Crystal	Space group	Case	Method	Remark	Result
Hf3MnB7	Cmcm, orthorhombic	-	r²SCAN	-	states at the Fermi level per eV per atom of its element (Hf 5d) 0.31; states at the Fermi level per eV per atom of its element (Mn 3d) 0.73; states at the Fermi level per eV per atom of its element (B 2p) 0.068
Ca2GeSi2	C2/m, monoclinic	-	r²SCAN	-	bulk modulus 52 GPa
Ba7As3	P6_3mc, hexagonal	-	r²SCAN+rVV10	-	cohesive energy 3.49 eV/atom; density 4.66 g/cm³
I41/a BaMoO4(001) on Pm-3m ScF3(100)	-	-	r²SCAN+rVV10	-	work of separation 1.05 J/m²; shortest distance across 2.09 Å; interface dipole -1.59 eV
Sr3Te2S	I4/mmm	F on S's site	r²SCAN+rVV10 with HSE06 band edges	further charges may be stable	emission width at 300 K (hole capture at charge 0) 0.47 eV
Hf2Mn3Ir	R-3m, rhombohedral	(11-20)-plane biaxial strain: -2%	r²SCAN	not the ground state	lattice constant a 5.078 Å; lattice constant c 12.38 Å; density 12.68 g/cm³; mean distance to the nearest neighbour 2.671 Å; shortest distance from Mn to its first shell of neighbours 2.525 Å; longest distance from Mn to its first shell of neighbours 3.021 Å
Ca2ZrO4	Pbam, orthorhombic	p-type transport	HSE06 with spin–orbit coupling	-	highest power factor over relaxation time (300 K) 14 ×10¹⁰ W/(m K² s); highest power factor over relaxation time (600 K) 24 ×10¹⁰ W/(m K² s); highest power factor over relaxation time (900 K) 28 ×10¹⁰ W/(m K² s)
C15 LaNi2	Fd-3m	-	r²SCAN	-	mean on site force constant (La) 83 N/m; mean on site force constant (Ni) 81 N/m
Ge3P4	Pnma, orthorhombic	-	HSE06	-	net magnetic moment 0.00 μB per atom
LaYMgZn	P4mm	-	r²SCAN	-	magnetisation 0.029 T; spin polarisation at Fermi level -34 %
V3Al2C	P4132	-	r²SCAN	-	interband ε2 (0.5 eV) 47; interband ε2 (0.75 eV) 38; interband ε2 (1 eV) 43; interband ε2 (1.25 eV) 37; interband ε2 (1.5 eV) 28; interband ε2 (2 eV) 19
C4H8AgNO3S2	P21/c	-	r²SCAN+rVV10	-	bulk over shear modulus 2.86; longitudinal sound speed 3.10 km/s; transverse sound speed 1.51 km/s; mean sound speed 1.70 km/s; Debye temperature 229 K; minimum lattice thermal conductivity 0.70 W/(m K)
In2GeSe4	C2/m, monoclinic	-	r²SCAN with spin–orbit coupling	-	valence spin splitting 0.00 meV; valence spin splitting coefficient α 0.00 eV Å; conduction spin splitting 0.00 meV; conduction spin splitting coefficient α 0.00 eV Å
Tb6CoTe2	Pmc2_1, orthorhombic	(010) slab, Tb termination above Te	r²SCAN+rVV10	-	outer atoms move out from slab middle (Tb) -0.28 Å
Ca2BiSbO6	R3, rhombohedral	-	LDA	-	mean electronic relative permittivity 4.845; long-wavelength refractive index (mean over directions) 2.201; birefringence (extraordinary less ordinary index) -0.006
CaGa3(BO3)4	R32, rhombohedral	-	r²SCAN	metallic, and in good metals electrons carry most of the heat	bulk over shear modulus 2.71; longitudinal sound speed 7.92 km/s; transverse sound speed 3.94 km/s; mean sound speed 4.42 km/s; Debye temperature 616 K; minimum lattice thermal conductivity 1.9 W/(m K)
TlPt2Se3	P-3m1, trigonal	-	Boltzmann equation in r²SCAN	-	share of the lattice thermal conductivity that is tunnelling between modes at 300 K by the Boltzmann equation in r2SCAN 4.44 %; ratio of the best direction's lattice thermal conductivity to the worst's at 300 K by the Boltzmann equation in r2SCAN 9.54; lattice thermal conductivity in its worst direction at 300 K by the Boltzmann equation in r2SCAN 0.41 W/(m K); mean width of the phonons, as a share of their frequency, in r2SCAN at 300 K 1.3 %; mean lattice thermal conductivity in r2SCAN at 300 K 2.76 W/(m K)
BaSrCaSeO6	F-43m, cubic	temperature: 300 K	r²SCAN	-	frequency below which heat is carried (50%) 93 cm-1; frequency below which heat is carried (90%) 462 cm-1
Sr2Si5N8	Pmn21	-	r²SCAN+rVV10	-	density 3.93 g/cm³; energy above competing phases -52 meV/atom; cohesive energy 5.88 eV/atom
AlSiTe	R-3m, rhombohedral	-	HSE06 with spin–orbit coupling	-	undoped conductivity over relaxation time (900 K) 0.0015 ×10¹⁸ per Ω m s
bismuth sulfide	R-3c, rhombohedral	-	r²SCAN shifted to the HSE06 gap with spin–orbit coupling	-	computed onset above band gap 0.24 eV; onset of direct absorption at 10 per μm 1.72 eV; direct absorption at 589 nm 36 per μm; efficiency of an ideal solar cell 0.5 μm thick by direct absorption 24.8 %
ZrGeTe3	R-3	-	HSE06	-	computed band gap 0.00 eV
KMoTeO6	P-31c, trigonal	-	r²SCAN shifted to the HSE06 gap	-	refractive index at 589 nm (across c) 3.31; refractive index at 589 nm (along c) 1.87
CuAlSe2(110)/AlInP2(112) [zincblende (110)] heterointerface, coincidence cell 2	-	-	HSE06	not checked against measurements	valence offset (film less substrate) 0.02 eV; conduction offset (film less substrate) 0.14 eV